Within WC, In2Ga2BAs5 (I-4m2, tetragonal) is found to have a unit-cell volume (Z = 2) of 464.9 Å³.
Within r²SCAN+rVV10, LaPuH2Cl4 (P-6m2, hexagonal) is found to have a unit-cell volume of 174.1 Å³ and a number of atoms in the cell of 8.
Hf3Ti2NbCoSb2 (Amm2, orthorhombic) was studied in PBEsol, where its unit-cell volume (Z = 2) equals 334.8 Å³.
BiSbO2S (P21, monoclinic) was studied in r2SCAN, where its unit-cell volume equals 220.8 Å³, its number of formula units Z equals 2 and its volume per atom equals 22.08 Å³.
Zr3TiAl8 (R3m, rhombohedral) was studied in r2SCAN, where its unit-cell volume (hexagonal axes) equals 618.5 Å³ and its number of formula units Z equals 3.
Within r2SCAN, PdHfO4 (P2/c, monoclinic) is found to have a unit-cell volume (12 atoms) of 137.4 Å³.
Within PBEsol, Bi2Te3 (R-3c, rhombohedral) is found to have a unit-cell volume (hexagonal axes) of 1118 Å³ and a number of atoms in the cell of 30.
Nb5Tc4Ir (P4/mmm) was studied in r2SCAN, where its unit-cell volume equals 160.6 Å³ and its number of atoms in the cell equals 10.
Within r²SCAN+U, LiCo(PO4)(OH) (P-1, triclinic) is found to have a unit-cell volume (18 atoms) of 158.9 Å³.
Within rVV10, 1T-TiTe2 is found to have a unit-cell volume (3 atoms) of 83.89 Å³ and a volume per atom of 27.96 Å³.
Within r²SCAN+rVV10, ZrRuF8 (Cccm) is found to have a unit-cell volume (Z = 4) of 557.6 Å³ and a volume per atom of 13.94 Å³.
Within PET-OMat-S (machine-learned potential), Zr4Co3Rh3Ni6 (Fmmm) is found to have a unit-cell volume (64 atoms) of 878.8 Å³ and a volume per atom of 13.73 Å³.
CdI2-type CoI2 was studied in HSE06, where its unit-cell volume equals 106.0 Å³, its number of formula units Z equals 1 and its volume per atom equals 35.32 Å³.
TaWMo2P4 (Pmm2, orthorhombic) was studied in PET-OMAD-S (machine-learned potential), where its unit-cell volume equals 115.7 Å³ and its number of formula units Z equals 1.
Hf3ZrNb4N8 (P-6m2, hexagonal) was studied in PBEsol, where its unit-cell volume (16 atoms) equals 174.4 Å³ and its volume per atom equals 10.90 Å³.
Y5Si4 (P21/c, monoclinic) was studied in r2SCAN, where its unit-cell volume equals 846.7 Å³ and its number of formula units Z equals 4.
NbMn2 (P63/mmc, hexagonal) was studied in r2SCAN, where its unit-cell volume (Z = 4) equals 176.2 Å³ and its volume per atom equals 14.68 Å³.
Bi4Sb2S3 (P-3m1) was studied in rVV10, where its unit-cell volume (9 atoms) equals 266.9 Å³.
Within PBE, Fe22InC6 (Fm-3m) is found to have a unit-cell volume (Z = 4) of 1176 Å³.
GdBiSe3 (Pnma, orthorhombic) was studied in r²SCAN+rVV10, where its unit-cell volume equals 557.6 Å³ and its number of atoms in the cell equals 20.
Within r²SCAN+SOC, Mo4Pt (R-3m) is found to have a unit-cell volume (hexagonal axes) of 234.1 Å³ and a number of atoms in the cell of 15.
NaVCl3 (P63/mmc) was studied in r2SCAN (remark: not the ground state), where its unit-cell volume equals 244.5 Å³ and its number of atoms in the cell equals 10.
Within HSE06, HfZrMn4 (F-43m, cubic) (remark: doubtful) is found to have a unit-cell volume of 435.6 Å³ and a number of formula units Z of 4.
Ba2GaAlGe2 (P-6m2, hexagonal) was studied in r²SCAN+rVV10, where its unit-cell volume equals 165.9 Å³ and its number of atoms in the cell equals 6.
FeZn6 (Fm-3m) was studied in r2SCAN, where its unit-cell volume (Z = 4) equals 405.2 Å³.
InAlN2 (I-42d, tetragonal) was studied in r2SCAN, where its unit-cell volume equals 203.6 Å³ and its number of formula units Z equals 4.
Within HSE06, SiC (Pnma) is found to have a unit-cell volume of 253.2 Å³ and a number of formula units Z of 12.
Within PBEsol, Hf4AsC2S (P-6m2, hexagonal) is found to have a unit-cell volume (8 atoms) of 119.6 Å³.
Within EAM (force field), Bh CoPt (P-6m2) is found to have a unit-cell volume of 25.38 Å³ and a number of formula units Z of 1.
TlSbO4 (Cmmm, orthorhombic) was studied in r2SCAN, where its unit-cell volume equals 158.8 Å³, its number of atoms in the cell equals 12 and its volume per atom equals 13.23 Å³.
Within r2SCAN, Al8C3N4 (R-3m, rhombohedral) is found to have a unit-cell volume (hexagonal axes) of 495.0 Å³ and a number of atoms in the cell of 45.
Zr11C10O2 (P-3m1, trigonal) was studied in r2SCAN, where its unit-cell volume equals 296.2 Å³ and its number of atoms in the cell equals 23.